First-principles data

DFT-r2SCAN predicts that the (001) surface plane of BaCaB4C4 (P4/nbm) has a WF of 1.8 eV.
DFT-r2SCAN predicts that the (001) surface plane of NbRhPt4 (Cmmm) (terminated by RhPt2 over NbPt2) has a WF of 5.2 eV.
DFT-r2SCAN predicts that the (100) surface plane of Fe4AlSi3 (P4/mmm) (terminated by Fe2Si2 over Fe2AlSi) has a WF of 4.8 eV.
DFT-r2SCAN gives the (0001) surface plane of Ce3Y5O13 (R-3) a WF of 3.4 eV.